DFT results

crystal & symmetry & system & theory & r2SCAN+U direction-averaged lattice thermal conductivity κ_L at 300 K [W/mK] \\
\hline
KCoO2 & R-3m & temperature: 300 & Boltzmann equation in r2SCAN+U & 32.6 \\